Calculated properties

InTiCo₂ (space group P4/mmm) was studied in r2SCAN (remark: metallic, and in good metals electrons carry most of the heat), where its bulk/shear modulus ratio equals 1.63, its longitudinal wave speed c_L equals 5.54 km s⁻¹, its speed of sound (transverse waves) equals 3.22 km s⁻¹, its v_m equals 3.57 km s⁻¹, its Debye temperature (Θ_D) equals 439 K and its κ_ph,min equals 1.1 W m⁻¹ K⁻¹.
Within r2SCAN shifted to the HSE06 gap, UMg₂Tl₃S₆ (space group C2/m) is found to have a n_∞ of 2.64, a high-frequency dielectric constant of 6.95, a real part of the complex refractive index at 589 nm of 2.86, a long-wavelength birefringence of 0.149, a double refraction for 589 nm light of 0.186 and an absorption threshold for vertical transitions at α = 1 μm⁻¹ of 2.74 eV.
CoLa₂Sb₄ (space group P4̄m2) was studied in r2SCAN, where its magnetic moment equals 0.00 μB/atom.
MoHf (space group Fd3̄m) was studied in HISS, where its calculated E_g equals 0.00 eV.
Zn₂CoFe (space group P4mm) was studied in r2SCAN, where its bulk modulus K equals 133 GPa.
Within r2SCAN, LaMnAgSi2 (space group I-4m2) is found to have a La 5d partial density of states at the Fermi level per eV per La atom of 0.53, a La 4f partial density of states at the Fermi level per eV per La atom of 0.083, a Mn 3d partial density of states at the Fermi level per eV per Mn atom of 0.58, an Ag 4d partial density of states at the Fermi level per eV per Ag atom of 0.078 and a Si 3p partial density of states at the Fermi level per eV per Si atom of 0.22.
GaSiTe (space group R3̄m) was studied in r2SCAN+rVV10 and r2SCAN, where its electron Fröhlich coupling constant equals 0.150, its E_b (electron polaron) equals 3.7 meV, its effective mass of the electron polaron equals 0.26 m0, its hole Fröhlich coupling constant equals 0.183, its polaron binding energy E_p (holes) equals 4.5 meV and its effective mass of the hole polaron equals 0.26 m0.
W₄TaAl (space group Cmmm) was studied in PBEsol, where its min. optical phonon freq. at Γ (imag. as negative) equals 112.3 1/cm.
IrBaCl₆ (space group C2/c) was studied in r2SCAN+rVV10, where its E_hull equals 0.0 meV per atom, its E_coh equals 3.79 eV per atom, its calculated density equals 4.29 g/cm³ and its formation energy with SOC equals -1.590 eV per atom.
Within r2SCAN+rVV10, Cs₂O₂Br(111̄) (space group C2/m) is found to have a surface ionization potential (IP) of 3.80 eV.
tetragonal PdSe(001)/cubic InP(100) was studied in r2SCAN+rVV10 with HSE06 band edges, where its ΔE_v (PdSe relative to InP) equals -0.04 eV and its ΔE_c (PdSe relative to InP) equals -0.52 eV.
Within r2SCAN, Na3Cd2ZrO6 (space group C2/m) is found to have a calculated E_g of 0.00 eV.